Simulation summary

We ran DFT-r2SCAN on Lu3MgC (Pm-3m) and found that its total magnetic moment is 0.93 μB per formula unit. We ran DFT-PBE on FeCo9 (Amm2) (remark: another spin order may be lower) and found that its total magnetic moment is 16.93 μB per formula unit. When Cr3FeAl4 (P4/mmm) is calculated with TASK (remark: not the ground state), the total magnetic moment is 11.97 μB per formula unit. When LiCrGe2O6 pyroxene is calculated with HSE06+D3 (remark: in its own antiferromagnetic order), the total magnetic moment is 0.00 μB per formula unit. When VCdI4 (C2/m) is calculated with HSE06+D3(BJ) (remark: other calculations of this phase find no net moment), the total magnetic moment is 3.0 μB per formula unit. When Cu2Mn2OTe2 (I4/mmm) is calculated with DFT-r2SCAN, the total magnetic moment is 0.00 μB per formula unit. When Nb2Co (I4/mmm) is calculated with LAK (remark: another spin order may be lower), the total magnetic moment is 1.50 μB per formula unit. We ran r2SCAN+U on Sr3ScCrO6 (R-3c) and found that its total magnetic moment is 0.00 μB per formula unit. When CaScGaSiO6 (P2_1/c) is calculated with DFT-r2SCAN, the total magnetic moment is 0.00 μB per formula unit. We ran DFT-r2SCAN on Y3P2Te (P-3m1) and found that its total magnetic moment is 0.00 μB per formula unit. When YOs4B4 (P4_2/n) is calculated with DFT-r2SCAN, the total magnetic moment is 0.00 μB per formula unit. We ran DFT-r2SCAN on MnRuAs2 (P2_1/m) and found that its total magnetic moment is 0.00 μB per formula unit. We ran DFT (LDA) on Mn2PtNi5 (P4/mmm) (remark: another spin order may be lower) and found that its total magnetic moment is 9.10 μB per formula unit. When ScW2B3 (Cmcm) is calculated with DFT-r2SCAN, the total magnetic moment is 0.00 μB per formula unit. When Cu3Co (R-3m) is calculated with optB86b-vdW (remark: other calculations of this phase find no net moment), the total magnetic moment is 1.32 μB per formula unit. We ran r2SCAN+U on AuCrTiMoO6 (Pmn2_1) (remark: the magnetic order is undecided) and found that its total magnetic moment is 4.0 μB per formula unit. We ran r2SCAN+rVV10 on Mn2CrTi2N5 (R3m) and found that its total magnetic moment is 0.00 μB per formula unit. When Y2NiGa (P2_1/m) is calculated with r2SCAN+rVV10, the total magnetic moment is 0.00 μB per formula unit. When LiCoPdO4 (Imma) is calculated with r2SCAN+U, the total magnetic moment is 0.00 μB per formula unit. When FeTa2S6 (C2/m) is calculated with rVV10 (remark: other calculations of this phase find no net moment), the total magnetic moment is 2.02 μB per formula unit. We ran DFT-r2SCAN on BeAl2O4 (P6_3mc) and found that its total magnetic moment is 0.00 μB per formula unit. We ran DFT-r2SCAN on TbZnSbO (P4/nmm) (remark: 4f moments left out) and found that its total magnetic moment is 0.00 μB per formula unit. We ran DFT-r2SCAN on RuSbO4 (I4_1md) and found that its total magnetic moment is 0.00 μB per formula unit. We ran DFT-r2SCAN on CaPd9Hg2 (R-3m) and found that its total magnetic moment is 0.00 μB per formula unit. When Ni2SiO4 spinel is calculated with r2SCAN+U, the total magnetic moment is 0.00 μB per formula unit. We ran DFT-r2SCAN on Ni15CuZn4 (P4/mmm) and found that its total magnetic moment is 7.47 μB per formula unit. When Sc7B2N5H2 (R3m) is calculated with DFT-r2SCAN, the total magnetic moment is 0.00 μB per formula unit. When Li2BaSe2 (I4/mmm) is calculated with DFT-r2SCAN, the total magnetic moment is 0.00 μB per formula unit. When CuMnO2 (P-1) is calculated with PBEsol+SOC, the total magnetic moment is 0.00 μB per formula unit. When Hg3CdTe2S2 (C2) is calculated with r2SCAN+rVV10, the total magnetic moment is 0.00 μB per formula unit. When Mg3MnTe4 (I-42m) is calculated with DFT-r2SCAN, the total magnetic moment is 0.00 μB per formula unit. We ran LAK on CaSc2FeO6 (R-3) (remark: another spin order may be lower) and found that its total magnetic moment is 2.0 μB per formula unit.